Simulation summary

We ran DFT (PBEsol) on Au2Pt3Ti (Cmmm, orthorhombic) and found that its average volume per atom is 15.5 Å3/atom.
When amorphous Sn45Al28In27 oxide is calculated with r²SCAN+rVV10 (remark: a learned potential made the glass), the average Z*(Al) is 2.94 e, the average Z*(In) is 3.31 e, the average Z*(O) is -2.04 e and the average Z*(Sn) is 4.02 e.
When Mn6CN2 (P-31m, trigonal) (under an applied pressure of 15 GPa) is calculated with DFT (PBEsol), the magnetic moment is 1.03 μB per atom.
We ran r²SCAN+rVV10 with HSE06 band edges on Ba substituting for K in AlK3P2 (P-1, triclinic) (2i, frac. coords. 0.31 0.76 0.18, growth conditions minimizing the defect's E_form) (remark: further charges may be stable) and found that its defect formation energy of the +1 charge state for E_F at the valence band edge is -0.68 eV and its defect formation energy of the -1 charge state for E_F at the valence band edge is 2.23 eV.
When CaWSe4 (I41/a) is calculated with TASK, the harmonic average of the effective mass of holes over crystal directions is 0.896 m₀.
When InY3Mg2 (P-3m1, trigonal) is calculated with HSE12s, the D(E) averaged from about 0.2 eV below to about 0.2 eV above E_F is 0.682 states/eV per atom.
When a neutral Fe antisite on the Ge site in FeMn4Ge3 (P-31m, trigonal) (32-atom supercell, elemental reference states) is calculated with MACE-MPA-0 (machine-learned potential), the formation energy is 1.05 eV.
When FeAgLaCaO6 (P1, triclinic) is calculated with r²SCAN+U, the hull distance is 77 meV/atom and the ρ is 5.85 g/cm^3.
We ran r2SCAN meta-GGA on Bi substituting for C in CuBC4N4 (P-43m) (1 in 16) and found that its largest local magnetic moment (spin contribution) is 0.165 μB.
When RbSi2O4(OH) (Pna21) is calculated with r²SCAN shifted to the HSE06 gap, the RI at 589 nm (along a) is 1.54, the index of refraction along b at a wavelength of 589 nm is 1.52 and the refractive index at 589 nm for light polarized along c is 1.51.
We ran r²SCAN with HSE06 band edges on TiPdGe on AlGaN2(000-1) (remark: this method failed its lab check) and found that its Φ_Bn is 1.59 eV and its Φ_Bp is 2.59 eV.
We ran r2SCAN meta-GGA on AuPt2MgO6 (Cmmm, orthorhombic) and found that its ω_p is 2.32 eV, its √⟨v_F²⟩ is 3.29 ×10⁵ m/s, its product of electrical resistivity ρ and carrier mean free path λ is 31.1 ×10⁻¹⁶ Ω m², its ω_p,min is 1.21 eV, its highest plasma frequency ω_p in any direction is 3.14 eV and its figure of merit ρλ along the optimal transport axis is 18.6 ×10⁻¹⁶ Ω m².
We ran r²SCAN+rVV10 on PtGeSe4 (C2/m, monoclinic) and found that its G is 28.7 GPa, its Young's modulus E is 70.9 GPa, its Poisson ratio is 0.23, its ρ is 7.26 g/cm^3, its bulk modulus (K) is 33.6 GPa and its universal anisotropy is 3.8.
We ran r²SCAN+U on FeOsO4 (I41md) and found that its magnetic moment is 0.00 μB per atom.
When Hf3SeTe5 (P3m1, trigonal) is calculated with MACE-MPA-0 (machine-learned potential) (remark: doubtful: it includes the strain energy of another functional's geometry), the heat of formation is -0.92 eV/atom.
We ran r²SCAN+rVV10 on MgK4Br6 (R-3c, rhombohedral) and found that its potassium 3p occupation number per atom is 6.0, its K 3p-band center vs. VBM (occupied states) is -11.77 eV, its bromine 4p occupation number per atom is 5.8 and its Br 4p-band center vs. VBM (occupied states) is -0.94 eV.